tetragonal Al$_2$RhPt$_2$Ru (space group P-4m2); DFT-HSE06; volume of the unit cell: 99.79 Å³; number of formula units Z: 1